First-principles data

Formula, Space group, Theory, Result
Mn2V3W(PO4)6, P1, r2SCAN+U, electron mass (at 7° from [10−1]) 38 m_e
Rb₂KTl₃Cl₆, "C2/m, #12", r2SCAN+rVV10, electron mass (at 21° from [10−1]) 0.65 m_e; electron mass (across that direction) 0.45 m_e
Mn₂PtS₆, "C2/m, #12", r2SCAN+rVV10, electron mass (along b) 0.58 m_e; electron mass (at 5° from a) 2.2 m_e; electron mass (at 5° from the normal to the ab plane) 10 m_e
C7H5ONS, P21, r2SCAN+rVV10, electron mass (at 3° from a) 3.4 m_e; electron mass (along b) 7.1 m_e; electron mass (at 3° from the normal to the ab plane) 7.8 m_e
Ac₃Ta₂N₅S₂, "I4/mmm, #139", r²SCAN, electron mass (in the ab plane) 0.14 m_e
NbOBr3, P-421m, r2SCAN+rVV10, electron mass (in the ab plane) 4.9 m_e; electron mass (along c) 8.7 m_e
HoYNBr3, C2/m, r2SCAN+rVV10, electron mass (along b) 0.79 m_e; electron mass (at 14° from a) 1.4 m_e; electron mass (at 14° from the normal to the ab plane) 4.3 m_e
C₁₄H₁₃IN₂PdS, "P1̄, #2", r2SCAN+rVV10, electron mass (at 7° from a) 7.5 m_e; electron mass (at 16° from c) 29 m_e
Rb₂PbS₂, "P2₁/c, #14", r2SCAN+rVV10, electron mass (at 6° from c) 0.55 m_e; electron mass (along b) 0.93 m_e; electron mass (at 6° from the normal to the bc plane) 1.7 m_e
Cu₂BeGeS₄, "I4̄2m, #121", r²SCAN, electron mass (in the ab plane) 0.37 m_e; electron mass (along c) 1.1 m_e
GaHTe, Cm, r2SCAN+rVV10, electron mass (along b) 0.26 m_e; electron mass (along a) 0.32 m_e; electron mass (normal to the ab plane) 4.9 m_e
CoCd₄Po₅, "I4̄, #82", r2SCAN+rVV10, electron mass (in the ab plane) 0.083 m_e; electron mass (along c) 0.091 m_e
C₈H₂Ag₅N₅O₉, "P1̄, #2", r2SCAN+rVV10, electron mass (at 8° from [01−1]) 0.67 m_e; electron mass (along [011]) 2.5 m_e
Ag₂CuHF₆, "Pmn2₁, #31", r²SCAN, electron mass (along a) 1.6 m_e; electron mass (along b) 6.0 m_e; electron mass (along c) 38 m_e
Ho₂Te₄O₁₁, "C2/c, #15", r²SCAN, electron mass (at 8° from c) 1.7 m_e; electron mass (along b) 2.3 m_e; electron mass (at 8° from the normal to the bc plane) 4.1 m_e
Sr₂MnF₆, "P4₂/mnm, #136", r2SCAN+U, electron mass (in the ab plane) 0.56 m_e; electron mass (along c) 0.57 m_e
KTl2VCl6, R-3, r2SCAN+U+rVV10, electron mass (in the ab plane) 9.9 m_e; electron mass (along c) 3.9 m_e
FeP2O7, C2/m, r2SCAN+U, electron mass (along b) 18 m_e
BeCdSn₂P₄, "I4̄, #82", r²SCAN, electron mass (in the ab plane) 0.22 m_e; electron mass (along c) 0.44 m_e
Nb₄P₂S₂₁, "C2, #5", r2SCAN+rVV10, electron mass (along b) 2.0 m_e; electron mass (along a) 17 m_e; electron mass (normal to the ab plane) 34 m_e
La₂AlP₃, "C2/c, #15", r²SCAN, electron mass (along b) 0.61 m_e; electron mass (at 13° from [101]) 1.2 m_e; electron mass (at 28° from [10−1]) 1.5 m_e
SrMn2As2, I4/mmm, r²SCAN, electron mass (in the ab plane) 1.0 m_e; electron mass (along c) 0.51 m_e
Rb₄Na₂BiP, "P6̄m2, #187", r2SCAN+rVV10, electron mass (in the ab plane) 0.12 m_e; electron mass (along c) 0.17 m_e
AgIn₂AsS₂, "I4̄m2, #119", r2SCAN+rVV10, electron mass (in the ab plane) 0.061 m_e; electron mass (along c) 0.097 m_e